TaMoB (Cmcm); DFT (r2SCAN); single-crystal elastic constant C11: 508 GPa; single-crystal elastic constant C12: 165 GPa; single-crystal elastic constant C13: 168 GPa; single-crystal elastic constant C22: 549 GPa; single-crystal elastic constant C23: 160 GPa; single-crystal elastic constant C33: 536 GPa